First-principles data

With DFT (r2SCAN), we obtain for a dilute Co impurity in Ti₇SiN₈ in Fm3̄m (remark: it replaces Si) a heat of solution at saturation of 0.31 eV, a change of volume of 2.1 Å³ per solute atom and a solute moment of 2.0 μB.
Calculations on a dilute Bi impurity in In₄Sr in I4/mmm with DFT (r2SCAN) (remark: it replaces In) yield a heat of solution at saturation of 0.81 eV and a change of volume of 15.6 Å³ per solute atom.
Calculations on a dilute Cu solute in LuPt2Si in Pnma with DFT (r2SCAN) (remark: it replaces Si) yield a heat of solution at saturation of 0.27 eV and a change of volume of 0.8 Å³ per solute atom.
With DFT (r2SCAN), we obtain for a dilute Si solute in Nb3B3C in Cmcm (remark: it replaces B) a heat of solution at saturation of 1.33 eV and a change of volume of 7.3 Å³ per solute atom.
With DFT (r2SCAN), we obtain for a dilute In impurity in Ga₈Co₂Mn in Cmmm (remark: it replaces Ga) a heat of solution at saturation of 0.16 eV and a change of volume of 7.1 Å³ per solute atom.
With DFT (r2SCAN), we obtain for a dilute Cu solute in TaW in Fd-3m (remark: it replaces Ta) a heat of solution at saturation of 1.24 eV and a change of volume of -4.7 Å³ per solute atom.
Calculations on a dilute Si solute in BaAs3 in C2/m with r2SCAN+rVV10 (remark: it replaces As) yield a heat of solution at saturation of 0.45 eV and a change of volume of -2.9 Å³ per solute atom.
Calculations on a dilute La impurity in AlTi₂N in P6₃/mmc with DFT (r2SCAN) (remark: it replaces Al) yield a heat of solution at saturation of 2.36 eV and a change of volume of 10.2 Å³ per solute atom.
With r2SCAN+rVV10, we obtain for a dilute Mg impurity in Bi₃Te₂S in P3̄m1 (remark: it replaces Bi) a heat of solution at saturation of 0.72 eV and a change of volume of -9.0 Å³ per solute atom.
With DFT (r2SCAN), we obtain for a dilute Fe impurity in tetragonal Mo₅Si₃ (remark: it replaces Mo) a heat of solution at saturation of 0.26 eV, a change of volume of -3.6 Å³ per solute atom and a solute moment of 2.5 μB.
With DFT (r2SCAN), we obtain for the dilute Ca_V defect in rocksalt VN in Fm3̄m a heat of solution at saturation of 1.62 eV and a change of volume of 7.7 Å³ per solute atom.
Calculations on the dilute Ba_V defect in trigonal V₆C₅ with DFT (r2SCAN) yield a heat of solution at saturation of 7.68 eV and a change of volume of 15.6 Å³ per solute atom.